Simulation summary

With r²SCAN, we obtain for Nb7Te6 in No. 2 a Nb 4d PDOS at EF (states/eV/Nb atom) of 0.64, a Te 5s PDOS at EF (states/eV/Te atom) of 0.008 and a Te 5p PDOS at EF (states/eV/Te atom) of 0.15.
Calculations on Mg2Rh5GeP2 in No. 127 with r²SCAN yield a Rh 4d PDOS at EF (states/eV/Rh atom) of 0.38, a Ge 4s PDOS at EF (states/eV/Ge atom) of 0.042, a Ge 4p PDOS at EF (states/eV/Ge atom) of 0.27 and a P 3p PDOS at EF (states/eV/P atom) of 0.22.
Calculations on Y2HfRh3 in No. 164 with r²SCAN yield an Y 4d PDOS at EF (states/eV/Y atom) of 0.33, a Hf 5d PDOS at EF (states/eV/Hf atom) of 0.55 and a Rh 4d PDOS at EF (states/eV/Rh atom) of 0.56.
With r²SCAN, we obtain for Sr2PtGa3 in No. 194 a Sr 4d PDOS at EF (states/eV/Sr atom) of 0.29, a Pt 5d PDOS at EF (states/eV/Pt atom) of 0.23, a Ga 4s PDOS at EF (states/eV/Ga atom) of 0.046 and a Ga 4p PDOS at EF (states/eV/Ga atom) of 0.27.
With r2SCAN+rVV10, we obtain for BaSrRhAs in No. 38 a Ba 5d PDOS at EF (states/eV/Ba atom) of 0.11, a Sr 4d PDOS at EF (states/eV/Sr atom) of 0.060, a Rh 4d PDOS at EF (states/eV/Rh atom) of 0.11, an As 4s PDOS at EF (states/eV/As atom) of 0.00 and an As 4p PDOS at EF (states/eV/As atom) of 0.052.
With r²SCAN, we obtain for MgRuRh6 in No. 123 a Ru 4d PDOS at EF (states/eV/Ru atom) of 1.12 and a Rh 4d PDOS at EF (states/eV/Rh atom) of 0.85.
With r²SCAN, we obtain for Sr4Rh in Fdd2 a Sr 4d PDOS at EF (states/eV/Sr atom) of 0.55 and a Rh 4d PDOS at EF (states/eV/Rh atom) of 0.13.
With r²SCAN, we obtain for LaIr12B6 in No. 166 a La 5d PDOS at EF (states/eV/La atom) of 0.36, a La 4f PDOS at EF (states/eV/La atom) of 0.091, an Ir 5d PDOS at EF (states/eV/Ir atom) of 0.95 and a B 2p PDOS at EF (states/eV/B atom) of 0.12.
With r2SCAN+rVV10, we obtain for Y4SiTe2Se in P2/m an Y 4d PDOS at EF (states/eV/Y atom) of 0.60, a Si 3p PDOS at EF (states/eV/Si atom) of 0.094, a Te 5s PDOS at EF (states/eV/Te atom) of 0.003, a Te 5p PDOS at EF (states/eV/Te atom) of 0.083 and a Se 4p PDOS at EF (states/eV/Se atom) of 0.050.
Calculations on NiIr2Pt in No. 99 with r²SCAN yield a Ni 3d PDOS at EF (states/eV/Ni atom) of 0.97, an Ir 5d PDOS at EF (states/eV/Ir atom) of 0.94 and a Pt 5d PDOS at EF (states/eV/Pt atom) of 0.62.
Calculations on CaRh3GeSi in P-6m2 with r²SCAN yield a Ca 3d PDOS at EF (states/eV/Ca atom) of 0.12, a Rh 4d PDOS at EF (states/eV/Rh atom) of 0.33, a Ge 4s PDOS at EF (states/eV/Ge atom) of 0.023, a Ge 4p PDOS at EF (states/eV/Ge atom) of 0.24 and a Si 3p PDOS at EF (states/eV/Si atom) of 0.21.
Calculations on Ca3In2 in No. 136 with r²SCAN yield a Ca 3d PDOS at EF (states/eV/Ca atom) of 0.46, an In 5s PDOS at EF (states/eV/In atom) of 0.028 and an In 5p PDOS at EF (states/eV/In atom) of 0.55.
Calculations on Ca5Pt in No. 62 with r²SCAN yield a Ca 3d PDOS at EF (states/eV/Ca atom) of 0.57 and a Pt 5d PDOS at EF (states/eV/Pt atom) of 0.092.
With r²SCAN, we obtain for Sc2NbRu5Si2 in P4/mbm a Sc 3d PDOS at EF (states/eV/Sc atom) of 0.28, a Nb 4d PDOS at EF (states/eV/Nb atom) of 0.24, a Ru 4d PDOS at EF (states/eV/Ru atom) of 0.40 and a Si 3p PDOS at EF (states/eV/Si atom) of 0.20.
With r²SCAN, we obtain for Y3Rh2Au in No. 123 an Y 4d PDOS at EF (states/eV/Y atom) of 0.51, a Rh 4d PDOS at EF (states/eV/Rh atom) of 0.44 and an Au 5d PDOS at EF (states/eV/Au atom) of 0.10.
With r²SCAN, we obtain for Ta3W in No. 123 a Ta 5d PDOS at EF (states/eV/Ta atom) of 0.90 and a W 5d PDOS at EF (states/eV/W atom) of 0.70.
Calculations on ThCo2Sn2 in No. 129 with r²SCAN yield a Th 6d PDOS at EF (states/eV/Th atom) of 0.58, a Th 5f PDOS at EF (states/eV/Th atom) of 0.25, a Co 3d PDOS at EF (states/eV/Co atom) of 0.66, a Sn 5s PDOS at EF (states/eV/Sn atom) of 0.031 and a Sn 5p PDOS at EF (states/eV/Sn atom) of 0.22.
With r²SCAN, we obtain for CrGa2Sb2 in No. 72 a Cr 3d PDOS at EF (states/eV/Cr atom) of 0.17, a Ga 4s PDOS at EF (states/eV/Ga atom) of 0.012, a Ga 4p PDOS at EF (states/eV/Ga atom) of 0.042, a Sb 5s PDOS at EF (states/eV/Sb atom) of 0.007 and a Sb 5p PDOS at EF (states/eV/Sb atom) of 0.088.
Calculations on Ti2Nb8Rh in No. 12 with r²SCAN yield a Ti 3d PDOS at EF (states/eV/Ti atom) of 1.65, a Nb 4d PDOS at EF (states/eV/Nb atom) of 1.10 and a Rh 4d PDOS at EF (states/eV/Rh atom) of 0.35.
With r²SCAN, we obtain for Er2Mn3Si5 in P4/mnc an Er 5d PDOS at EF (states/eV/Er atom) of 0.39, a Mn 3d PDOS at EF (states/eV/Mn atom) of 0.75 and a Si 3p PDOS at EF (states/eV/Si atom) of 0.14.
With r²SCAN, we obtain for Zn6InGa12 in R-3m a Zn 3d PDOS at EF (states/eV/Zn atom) of 0.015, an In 5s PDOS at EF (states/eV/In atom) of 0.11, an In 5p PDOS at EF (states/eV/In atom) of 0.41, a Ga 4s PDOS at EF (states/eV/Ga atom) of 0.092 and a Ga 4p PDOS at EF (states/eV/Ga atom) of 0.37.
With r²SCAN, we obtain for Mg2Ag2Zn in No. 12 an Ag 4d PDOS at EF (states/eV/Ag atom) of 0.029 and a Zn 3d PDOS at EF (states/eV/Zn atom) of 0.004.
With r2SCAN+rVV10, we obtain for ZrNbSe4 in No. 12 a Zr 4d PDOS at EF (states/eV/Zr atom) of 0.44, a Nb 4d PDOS at EF (states/eV/Nb atom) of 1.23 and a Se 4p PDOS at EF (states/eV/Se atom) of 0.16.
With r²SCAN, we obtain for Y3Fe2 in No. 127 an Y 4d PDOS at EF (states/eV/Y atom) of 0.84 and a Fe 3d PDOS at EF (states/eV/Fe atom) of 0.94.
Calculations on ZrPd5Al in No. 123 with r²SCAN yield a Zr 4d PDOS at EF (states/eV/Zr atom) of 0.29, a Pd 4d PDOS at EF (states/eV/Pd atom) of 0.049 and an Al 3p PDOS at EF (states/eV/Al atom) of 0.15.
With r²SCAN, we obtain for Lu4PuN5 in No. 139 a Lu 5d PDOS at EF (states/eV/Lu atom) of 0.029, a Lu 4f PDOS at EF (states/eV/Lu atom) of 0.001, a Pu 6d PDOS at EF (states/eV/Pu atom) of 0.081, a Pu 5f PDOS at EF (states/eV/Pu atom) of 0.21 and a N 2p PDOS at EF (states/eV/N atom) of 0.014.
With r2SCAN+U, we obtain for SmMn7O12 in No. 204 a Sm 5d PDOS at EF (states/eV/Sm atom) of 0.016, a Mn 3d PDOS at EF (states/eV/Mn atom) of 0.22 and an O 2p PDOS at EF (states/eV/O atom) of 0.10.
Calculations on La4NiSn2 in No. 11 with r²SCAN yield a La 5d PDOS at EF (states/eV/La atom) of 0.71, a La 4f PDOS at EF (states/eV/La atom) of 0.070, a Ni 3d PDOS at EF (states/eV/Ni atom) of 0.18, a Sn 5s PDOS at EF (states/eV/Sn atom) of 0.015 and a Sn 5p PDOS at EF (states/eV/Sn atom) of 0.22.
With r²SCAN, we obtain for PtAgAu2 in No. 123 a Pt 5d PDOS at EF (states/eV/Pt atom) of 0.56, an Ag 4d PDOS at EF (states/eV/Ag atom) of 0.038 and an Au 5d PDOS at EF (states/eV/Au atom) of 0.14.
Calculations on La2W2Si2C in No. 12 with r²SCAN yield a La 5d PDOS at EF (states/eV/La atom) of 0.27, a La 4f PDOS at EF (states/eV/La atom) of 0.039, a W 5d PDOS at EF (states/eV/W atom) of 0.41, a Si 3p PDOS at EF (states/eV/Si atom) of 0.060 and a C 2p PDOS at EF (states/eV/C atom) of 0.039.
Calculations on Sc3NiSi3 in C2/m with r²SCAN yield a Sc 3d PDOS at EF (states/eV/Sc atom) of 0.66, a Ni 3d PDOS at EF (states/eV/Ni atom) of 0.44 and a Si 3p PDOS at EF (states/eV/Si atom) of 0.20.
Calculations on RuRh4Pt4 in No. 139 with r²SCAN yield a Ru 4d PDOS at EF (states/eV/Ru atom) of 1.76, a Rh 4d PDOS at EF (states/eV/Rh atom) of 1.59 and a Pt 5d PDOS at EF (states/eV/Pt atom) of 0.96.